Computed values

monoclinic K₈Ag₂Au₂BiSb₃ [Cm] by PET-OMat-S+D3(BJ) (machine-learned potential) => volume of the conventional unit cell (Z = 2) 1053 Å³
cubic Tm₃Ni₆Al₂ [Im3̄m] by PBE => unit cell volume (44 atoms) 688.6 Å³
δ-AuSn by PBEsol => volume of the unit cell (4 atoms) 90.18 Å³, volume per atom 22.54 Å³
monoclinic Nb₂₂Se₅S₆ [C2/m] by r2SCAN+rVV10 => unit cell volume (Z = 2) 1175 Å³, volume per atom 17.80 Å³
triclinic C₁₆H₄F₁₀N₄ [P1̄] by MACE-MPA-0+D3(BJ) (machine-learned potential) => conventional cell volume (34 atoms) 363.6 Å³, volume per atom 10.69 Å³
Ge2SbGaSe5 [P3m1] by LDA => volume of the conventional unit cell (Z = 1) 199.0 Å³
FePtNi6 [Fm-3m] by PBEsol => unit cell volume 358.2 Å³, number of atoms in the cell 32
rhombohedral ordered FeGe₀.₂₅Si₀.₇₅ [R3] by r2SCAN => conventional cell volume (hexagonal axes) 274.1 Å³, number of atoms in the cell 24, volume per atom 11.42 Å³
cubic NaMoIn₂F₆ [Fm3̄m] by MS1 => volume of the unit cell 650.8 Å³, number of formula units Z 4, volume per atom 16.27 Å³
Heusler LuCu₂In by PBE => cell volume V (16 atoms) 283.9 Å³
orthorhombic HoPtGe [Pnma] by r2SCAN => unit cell volume (Z = 4) 228.5 Å³, volume per atom 19.04 Å³
ScTe2 [C2/m] by r2SCAN => conventional cell volume 330.2 Å³, number of atoms in the cell 12
orthorhombic IrAsTe [Pmn2₁] by HSE06 => unit cell volume 121.9 Å³, number of formula units Z 2
rhombohedral YbTiN₂ [R3̄m] by r2SCAN => cell volume V (hexagonal axes) 135.2 Å³, number of formula units Z 3, volume per atom 11.27 Å³
orthorhombic ZrNb₃AlN₅ [Imm2] by PET-OMat-S (machine-learned potential) => unit-cell volume 215.6 Å³, number of formula units Z 2, volume per atom 10.78 Å³
trigonal Mg₃O₂(OH)₂ [P3̄m1] by r2SCAN+rVV10 => cell volume (Z = 2) 152.1 Å³
monoclinic TbTiO₃F [P2₁/c] by HSEsol => conventional cell volume 278.4 Å³, number of atoms in the cell 24
monoclinic MgSc₂S₄ [C2/m] by r2SCAN => unit cell volume 538.7 Å³, number of atoms in the cell 28
orthorhombic ordered YSn₁.₅Si₀.₅ [C222₁] by PET-OMAD-S (machine-learned potential) => cell volume (24 atoms) 607.9 Å³
orthorhombic SmNbN₂ [Pnma] by r2SCAN => cell volume V 210.6 Å³, number of formula units Z 4
GeBiSbTe4 [R3m] by rev-vdW-DF2 => unit cell volume (hexagonal axes, Z = 3) 667.2 Å³, volume per atom 31.77 Å³
tetragonal Mg₄SSeTe₂ [P4mm] by MACE-MPA-0 (machine-learned potential) => volume of the conventional unit cell 191.4 Å³, number of formula units Z 1
hexagonal Cu₃S₂Se [P6̄m2] by PBEsol => cell volume (12 atoms) 208.5 Å³
rhombohedral Bi₂Te₃ by PET-OMat (a learned potential that was trained on PBE), at its own relaxed structure and not DFT's => unit cell volume (hexagonal axes) 557.2 Å³, number of atoms in the cell 15
rhombohedral ordered CdAl₀.₅In₁.₅Se₄ [R3̄m] by r2SCAN => unit cell volume (hexagonal axes) 1082 Å³, number of atoms in the cell 42
trigonal Ti₃NbAl₂ [P3̄m1] by r2SCAN => volume of the unit cell 99.36 Å³, number of atoms in the cell 6, volume per atom 16.56 Å³
rhombohedral Ta₃N₂ [R3̄c] by r2SCAN => cell volume (hexagonal axes) 368.1 Å³, number of formula units Z 6
ZrSiO4 [I-4m2] by SevenNet-l3i5 (machine-learned potential) => volume of the conventional unit cell (12 atoms) 288.8 Å³, volume per atom 24.07 Å³
Ga3In2Sb5 [R3m] by r2SCAN => volume of the unit cell (hexagonal axes) 941.5 Å³, number of formula units Z 3
zircon-type LuPO4 [I41/amd] by r2SCAN => cell volume (24 atoms) 276.5 Å³, volume per atom 11.52 Å³
Ba2Sr3LaTe6 [C2/m] by r2SCAN+rVV10 => volume of the unit cell (24 atoms) 915.1 Å³, volume per atom 38.13 Å³
monoclinic MgCuF₆ [C2/m] by PBEsol => volume of the unit cell 212.8 Å³, number of atoms in the cell 16